Computed values

Within r2SCAN meta-GGA, Sc₄AlC₂Bi (space group P6̄m2) is found to have a Bi 6s-band center vs. EF (occupied states) of -11.46 eV, a number of 6p electrons per bismuth atom in filled states of 3.6 and a Bi 6p-band center vs. EF (occupied states) of -3.26 eV.
C₈H₈Cl₂O₄S (space group P1̄) was studied in r2SCAN+rVV10, where its density of states effective mass for electrons equals 8.7 mₑ, its CB effective density of states at room temperature equals 6.4e+20 per cm³, its energy offset of the second conduction band from the first equals 0.02 eV, its hole effective mass equals 34 mₑ, its valence-band density-of-states effective mass equals 18 mₑ and its effective density of states in the valence band at room temperature equals 1.9e+21 per cm³.
PtZrS₃Se (space group Cm) was studied in rev-vdW-DF2, where its me* equals 0.57 mₑ.
P on S's site in AlSI (space group Pca21) was studied in r2SCAN+rVV10, against HSE06's band edges, where its EC − ED equals 3.49 eV, its acceptor transition level of the dopant relative to the valence-band maximum equals 1.22 eV and its deepest defect level measured from the nearest band edge equals 1.22 eV.
Within r2SCAN meta-GGA, LaBaSi (space group Pnma) is found to have a volumetric mass density of 4.97 g/cm^3.
Within r2SCAN meta-GGA, Pb₂As₃O₆Br (space group P2₁/m) (evaluated at temperature T = 300 K) is found to have a lattice contribution to the thermal conductivity of 0.76 W m-1 K-1, a lattice thermal conductivity without isotope scattering of 0.76 W m-1 K-1, a lattice thermal conductivity at a crystallite size of 100 nm of 0.73 W m-1 K-1, a lattice thermal diffusivity of 0.43 mm²/s, a volumetric heat capacity at constant volume of 1.78 MJ/(m³ K) and a heat-capacity-weighted relative anharmonic linewidth (% of phonon frequency) of 6.4.
The (111̄) face of monoclinic silver carbonate (AgO termination above C) was studied in r2SCAN meta-GGA, where its directionally averaged tensile surface stress equals 0.2 N/m.
Within GGA-PBEsol, HfNbCAl (space group P6₃mc) (remark: without LO-TO splitting) is found to have a top zone-centre optical mode of 633 cm⁻¹.
Within HSE06 + spin-orbit coupling, conduction electrons in BeZn₃Te₄ (space group P4̄3m) is found to have a maximum PF/τ at room temperature with a Seebeck coefficient of at least 100 μV/K in magnitude of 16 ×10¹⁰ W/(m K² s).
Y4CN (space group C2/m) was studied in r2SCAN meta-GGA (remark: the magnetic order is undecided), where its magnetization M equals 0.0 Bohr magnetons per atom.
α-quartz silica was studied in r2SCAN meta-GGA, where its rms vibrational amplitude of silicon along a single axis at T = 0 K equals 0.042 Å and its rms vibrational amplitude of oxygen along a single axis at T = 0 K equals 0.060 Å.
Co₃FeP₄O₁₆ (space group Pm) was studied in r2SCAN+U, where its effective density of states in the valence band at room temperature equals 6.5e+20 per cm³, its splitting between the top valence band and the next same-spin band equals 0.00 eV and its splitting between the highest spin-up and highest spin-down valence states equals 0.03 eV.
Within GGA-PBEsol, the (010) face of CrCoP₂ (space group P2₁/m) (9.2 Å thick layer) is found to have a surface energy per unit area of 2.3 J/m^2.
Within r2SCAN meta-GGA, Sr3Au5 (space group Cmcm) is found to have a Bader partial charge averaged over Sr sites of 1.43 e and a Bader partial charge averaged over Au sites of -0.86 e.
PrPt3B (space group P4mm) was studied in r2SCAN meta-GGA, where its Δa/a (%) per 1% ΔV/V equals 0.32 and its percentage change in lattice constant c for a volume change of 1% equals 0.36.
Ni₅Co₅TiZr₄Sc₅As₁₀ (space group R3m) was studied in r2SCAN meta-GGA, where its modulus of elasticity equals 208 GPa.
Within GGA-PBEsol, Pb₂SSe (space group I4₁/amd) (pressure: 3 GPa) is found to have a wavenumber of the lowest-lying optical phonon at the Brillouin zone centre (negative if imaginary) of 36.96 cm⁻¹.
Within GGA-PBEsol, the (112̄0) face of TlCsO₂ (space group R3̄m) (3.5 Å thick layer) is found to have a surface EA of 2.6 eV.
GaY₃ (space group Immm) was studied in r2SCAN meta-GGA, where its position of the reflectivity dip equals 690 nm and its reflectance at the dip equals 50 %.
ZnCoLa₂Te (space group P4/mmm) was studied in r2SCAN+rVV10, where its density of states at the Fermi level with spin-orbit coupling equals 0.44 per eV per atom.
a cubic SrN₂O₆(111)/rhombohedral Sb₂Te₃(0001) stack was studied in r2SCAN+rVV10 with HSE06 band edges, where its valence band offset ΔEv (positive if lower in the substrate) equals -4.66 eV and its conduction band offset ΔEc (positive if lower in the substrate) equals 0.908 eV.
Within r2SCAN+rVV10, BiY₄AsTe₂ (space group P2/m) is found to have an imaginary part of the dielectric constant due to interband transitions at 3 eV of 7.4 and an imaginary part of the dielectric constant due to interband transitions at 5 eV of 9.9.
TeSe₅ (space group C2) was studied in GGA-PBEsol (remark: doubtful: the gap is so narrow that the bands may be inverted), where its directionally averaged hole effective mass (harmonic mean) equals 0.182 mₑ.
Within r2SCAN+rVV10, Ca5In2Sb6 (space group Pbam) is found to have an electron mass parallel to the c-axis of 0.22 mₑ, a me* along b of 0.27 mₑ and an a-axis electron effective mass of 1.7 mₑ.
Within r2SCAN meta-GGA, Zn₃MgS₄ (space group Pm) (evaluated at temperature T = 600 K) is found to have a 50% quantile of the κL-weighted phonon frequency distribution of 45 cm⁻¹ and a 90% quantile of the κL-weighted phonon frequency distribution of 98 cm⁻¹.
Within MACE-MPA-0 (machine-learned potential), gold(I) chloride (AuCl) (space group I4₁/amd) is found to have a V/N of 29 Å^3/atom.
Within r2SCAN+rVV10 with HSE06 band edges, fcc Pb(100)/tetragonal Zr₃GeO₈(001) (remark: this method failed a lab check: a barrier's change between two metals on one substrate) is found to have an electron Schottky barrier of 0.84 eV and a hole Schottky barrier of 4.88 eV.
TiSr₃O₅ (space group I4/mcm) was studied in HSE06 hybrid DFT, where its theoretical minimum direct energy gap equals 4.60 eV and its theoretical band-gap energy (incl. SOC) equals 4.60 eV.
Al on Ge's site in Cu2GeS3 (space group Imm2) was studied in HSE06 hybrid DFT, where its (0/-1) CTL above the VBM equals 0.04 eV and its (0/-1) CTL below the CBM equals 0.61 eV.
Within r2SCAN meta-GGA, Mn₂Ca₂C₃ (space group C2/m) is found to have an average Bader volume of Ca of 12.8 Å^3, an average Bader volume of Mn of 10.3 Å^3 and an average Bader volume of C of 15.4 Å^3.
Within r2SCAN meta-GGA, Sn(PO4)F (space group Pnma) is found to have an elastic stiffness C11 of 178 GPa, an elastic stiffness C12 of 27.8 GPa, an elastic stiffness C13 of 22.9 GPa, an elastic stiffness C22 of 346 GPa, an elastic stiffness C23 of 31.9 GPa and an elastic stiffness C33 of 56.3 GPa.
Within r2SCAN meta-GGA, Zr2Pd4GaAl (space group P-3m1) is found to have a ħω_p (intraband, unscreened) of 4.56 eV, a minimum unscreened plasma energy over polarizations of 3.58 eV, a lowest plasmon energy of 13.77 eV, a solar absorptivity of the opaque material of 48 %, a luminous transmittance T_lum for a 10 nm thin film of 27 % and a spectral width of the indefinite-permittivity range of 0.00 eV.